| formula | symmetry | method | result |
|---|---|---|---|
| FrAs4O6I | P6/mmm, #191 | r²SCAN+rVV10 | basal-plane hole effective mass 0.66 mₑ |
| Np2MnK2Se6 | C2/m, #12 | r²SCAN+rVV10 | hole mass along the a-axis 8.6 mₑ; hole effective mass along [010] 10 mₑ |
| WTeO6 | P2_1/c, #14 | r2SCAN | hole effective mass along [010] 2.7 mₑ; effective mass of holes at 3° to the bc-plane normal 3.4 mₑ; m* of holes at 3° from the c-axis 4.2 mₑ |
| Zn2PbRb3F9 | P-3m1, #164 | r2SCAN | basal-plane hole effective mass 1.2 mₑ; hole effective mass along c 1.2 mₑ |
| Ca2Te3O8 | P-1, #2 | r2SCAN | hole mass mh at 14 degrees from [110] 1.5 mₑ; hole mass mh at 17 degrees from [1−11] 2.5 mₑ; hole mass mh at 22 degrees from [10−1] 19 mₑ |
| SnSrB2S6 | R-3, #148 | r2SCAN | basal-plane hole effective mass 0.89 mₑ; hole effective mass along c 2.6 mₑ |
| PdSiTe3 | C2/m | r²SCAN+rVV10 | hole mass mh at 16 degrees from [101] 0.46 mₑ; hole effective mass along [010] 2.0 mₑ; hole mass mh at 10 degrees from [10−1] 2.1 mₑ |
| GaKCl4 | Pnna, #52 | r²SCAN+rVV10 | hole mass along the a-axis 2.5 mₑ; hole effective mass along [010] 5.9 mₑ; hole effective mass along c 11 mₑ |
| V3PbCs2F12 | C2/m, #12 | r²SCAN+U | hole mass 15° off the ab-plane normal 3.4 mₑ; hole effective mass along [010] 9.9 mₑ |
| ThK2I4Br2 | C2/m, #12 | r²SCAN+rVV10 | hole effective mass along [010] 0.70 mₑ; hole effective mass along c 1.4 mₑ; effective mass of holes normal to the (100) plane 16 mₑ |
| K2PmDySe4 | P2/m | r²SCAN+rVV10 | hole mass along the a-axis 0.53 mₑ; hole effective mass along [010] 0.53 mₑ; hole effective mass mh* normal to the (001) plane 2.8 mₑ |
| Mo2TlO2Cl7 | Pmmn, #59 | r²SCAN+U+rVV10 | hole effective mass along [010] 2.8 mₑ |
| RbPrS2 | R-3m | r²SCAN+rVV10 | basal-plane hole effective mass 0.70 mₑ; hole effective mass along c 3.6 mₑ |
| DyTb2Rb3Te6 | C2/m, #12 | r²SCAN+rVV10 | hole effective mass along [010] 0.37 mₑ; hole mass along the a-axis 0.37 mₑ; hole effective mass mh* normal to the (001) plane 2.5 mₑ |
| In2NaF7 | Cmmm, #65 | r2SCAN | hole mass along the a-axis 1.9 mₑ; hole effective mass along [010] 26 mₑ |
| SrAl2Te4 | I422 | r²SCAN+rVV10 | basal-plane hole effective mass 0.71 mₑ; hole effective mass along c 0.42 mₑ |
| Ni2FeCa4C5 | C2/m, #12 | r2SCAN | hole effective mass along [010] 0.59 mₑ; hole mass mh at 7 degrees from [10−1] 2.5 mₑ; hole effective mass along [101] 10 mₑ |
| Sr3N2 | C2/m | r2SCAN | hole effective mass along [010] 1.5 mₑ; hole effective mass along c 1.5 mₑ; effective mass of holes normal to the (100) plane 4.7 mₑ |
| NaGaC2O6 | R-3, #148 | r2SCAN | basal-plane hole effective mass 4.0 mₑ |
| ReLiNaCl6 | P-31c, #163 | r2SCAN | basal-plane hole effective mass 5.5 mₑ; hole effective mass along c 9.9 mₑ |
| Cs2GeCl5F | I4mm, #107 | r²SCAN+rVV10 | basal-plane hole effective mass 1.4 mₑ |
| C2H6BF4N5 | P-1, #2 | r²SCAN+rVV10 | m* of holes at 14° from the a-axis 9.6 mₑ; hole mass mh at 11 degrees from [10−1] 25 mₑ |
| Cu2BaSe2 | P-3m1, #164 | r2SCAN | basal-plane hole effective mass 0.49 mₑ; hole effective mass along c 1.2 mₑ |
| Na5AuO2Se | P4/mmm | r2SCAN | basal-plane hole effective mass 3.1 mₑ; hole effective mass along c 1.3 mₑ |
| OsLi6RbO6 | R-3m, #166 | r2SCAN | basal-plane hole effective mass 22 mₑ; hole effective mass along c 32 mₑ |
| LaGeTe3 | P2_1/c, #14 | r²SCAN+rVV10 | hole effective mass mh* normal to the (001) plane 0.45 mₑ; hole effective mass along [010] 0.80 mₑ; hole mass along the a-axis 1.9 mₑ |
| CaGe3Se4 | Pm, #6 | r²SCAN+rVV10 | m* of holes at 15° from the a-axis 0.15 mₑ; hole effective mass along [010] 0.25 mₑ; hole mass 15° off the ab-plane normal 0.29 mₑ |
| VPbK2Cl8 | P2/m, #10 | r²SCAN+U+rVV10 | hole effective mass along [101] 0.67 mₑ; hole effective mass along [010] 5.9 mₑ |
| NbTlO4 | P2/c, #13 | r2SCAN | hole mass mh at 16 degrees from [10−1] 1.3 mₑ; hole mass mh at 13 degrees from [101] 2.5 mₑ; hole effective mass along [010] 3.4 mₑ |
| C6H5IO | P2_12_12_1, #19 | r²SCAN+rVV10 | hole mass along the a-axis 2.6 mₑ; hole effective mass along c 3.1 mₑ; hole effective mass along [010] 39 mₑ |
| InTbNa2Cl6 | R3, #146 | r²SCAN+rVV10 | basal-plane hole effective mass 6.5 mₑ; hole effective mass along c 3.5 mₑ |
| C9H13N5S2 | P-1, #2 | r²SCAN+rVV10 | hole mass mh at 32 degrees from [1−10] 3.5 mₑ; hole mass mh at 21 degrees from [110] 6.7 mₑ; hole mass mh at 9 degrees from [10−1] 10 mₑ |